Calculations on ScGa₂Al₂N₅ [No. 12] with PET-OMat-S+D3(BJ) (machine-learned potential) yield a cell volume of 187.5 Å³, a number of formula units Z of 2 and a volume per atom of 9.374 Å³.